Simulation summary

Compound	Symmetry	System	Theory	Remark	Surface energy per unit area [J/m2]
Os2Mg4LiH13 (10-11)	P63/mmc, hexagonal	terminated by MgH over MgH3	r²SCAN	-	0.93
Cu2In	Cmcm	(001) surface, 8.5 Å film	PBEsol	-	1.10
Cd2Rb3Cl7 (001)	I4/mmm, tetragonal	film thickness 13.1 Å	vdW-DF3-opt1	doubtful: it includes the strain energy of another functional's geometry	0.16
AuPd2Hf2 (100)	Cmcm, orthorhombic	-	LDA	-	2.14
BiAlAsO6B (021)	P21, monoclinic	-	r²SCAN	may be polar	0.72
Ga2Cu3Y (10-10)	P63/mmc, hexagonal	film thickness 7.1 Å	HISS	doubtful: it includes the strain energy of another functional's geometry	1.51
Nb3Ir5	Cmmm	(111) surface	r²SCAN	-	2.82
NdAl2Ge2	P-3m1	(10-12) surface	r2SCAN+rVV10	-	0.92
SnCdLi2Te4 (100)	I-4, tetragonal	-	r2SCAN+rVV10	-	0.48
ZrLu2O5 (10-1)	C2/c, monoclinic	-	r²SCAN	may be polar	1.95
Ba2Ag3InSn4	P-4m2	(103) surface	r²SCAN	-	0.56
ZrAsS	Immm	(100) surface, 5.4 Å film	PBEsol	-	1.20
Ir4Fe3Cr (100)	I4/mmm, tetragonal	film thickness 7.5 Å	PET-OMat-S (machine-learned potential)	-	2.74
BeRbI3 (001)	C2/m, monoclinic	film thickness 12.0 Å	HSE06	-	0.03
stannum indium sulfide (11-20)	R3m, rhombohedral	-	r2SCAN+rVV10	-	0.56
nickel(II) nitrate (110)	C2/c, monoclinic	-	r2SCAN+U+rVV10	-	0.21
rock-salt yttrium antimonide (110)	Fm-3m, cubic	terminated by half a layer of YSb over YSb	r2SCAN+rVV10	-	1.09
Mo7W (0001)	R-3m, rhombohedral	-	r²SCAN	-	3.23
GaScS3 (10-10)	P61, hexagonal	-	r²SCAN	-	0.47
TlO(OH)	R3m	(01-15) surface	r2SCAN+rVV10	may be polar	0.75
Mg2BaSb2 (0001)	P-3m1, trigonal	terminated by Mg over Sb	r2SCAN+rVV10	-	0.66
Cr8N (100)	P42/mnm, tetragonal	film thickness 8.2 Å	HSE06	doubtful: it includes the strain energy of another functional's geometry	3.45
EuCl2	Pnma	(001) surface, ending in Cl over Eu, Cl and Cl	r2SCAN+rVV10	-	0.45
Ga3Zr10Sb3 (0001)	P-62m, hexagonal	-	r²SCAN	-	1.51
Pd2Au2AgCu2	C2/m	(001) surface, 5.9 Å film	PET-OMat-S (machine-learned potential)	-	1.24
Pb2FeRuO6	R3	(2-1-13) surface	r²SCAN	may be polar	0.94
orthorhombic gallium ferrite (010)	-	-	r2SCAN+U	-	1.43
Fe4MoTa (10-10)	P-3m1, trigonal	film thickness 8.1 Å	PBEsol	-	3.34
Ni4LuP2 (301)	P42/mnm, tetragonal	without spin polarization	r²SCAN	-	1.90
NbFeMnCaN4 (201)	P-421m, tetragonal	-	r²SCAN	-	1.65
CuMg5 (10-10)	P-62m, hexagonal	film thickness 13.8 Å	PBEsol	-	0.88
Zr3Ag4Zn2	Cccm	(100) surface	r2SCAN+rVV10	-	2.02